Calculated properties

r²SCAN run on YPtGe₂ [Immm] finished: frequency of the highest optical mode at q = 0 neglecting LO–TO splitting = 275 cm-1, lowest optical phonon frequency = 55 cm-1, Y vibrational wavenumber (in phase with its own images) = 132.7 cm-1
r²SCAN run on CaPtGa₃ [I4mm] finished: frequency of the highest optical mode at q = 0 neglecting LO–TO splitting = 223 cm-1, lowest optical phonon frequency = 73 cm-1, Ca vibrational wavenumber (in phase with its own images) = 142.4 cm-1
r2SCAN+rVV10 run on Bi₄O₅I₂ [P2₁/c] finished: frequency of the highest optical mode at q = 0 neglecting LO–TO splitting = 771 cm-1
r²SCAN run on CaNi₂Al₈ [Pbam] finished: frequency of the highest optical mode at q = 0 neglecting LO–TO splitting = 435 cm-1, lowest optical phonon frequency = 83 cm-1, Ca vibrational wavenumber (in phase with its own images) = 183 cm-1
r²SCAN run on Sc₇B₁₀S₂ [P6̄m2] finished: frequency of the highest optical mode at q = 0 neglecting LO–TO splitting = 753 cm-1